Calculated properties

Mn3VF8 in P-31m by r2SCAN+U → magnetic moment 8.67 μB/formula unit
Ca2RhAl3 in P63/mmc by r2SCAN meta-GGA → magnetic moment 0.00 μB/formula unit
MnPtPdNi in P2/m by WC (remark: another spin order may be lower) → magnetic moment 5.09 μB/formula unit
LiTlWO4 in F-43m by r2SCAN meta-GGA → magnetic moment 0.00 μB/formula unit
ScTiSb in I4/mmm by r2SCAN+rVV10 → magnetic moment 0.00 μB/formula unit
Sr11CaV24O72 in Pm by r2SCAN meta-GGA → magnetic moment 0.00 μB/formula unit
UHg2 in P6/mmm by HSE06 hybrid DFT (remark: other calculations of this phase find no net moment) → magnetic moment 3.34 μB/formula unit
Sr2MnOsO6 in I4/m by r2SCAN+rVV10 → magnetic moment 0.00 μB/formula unit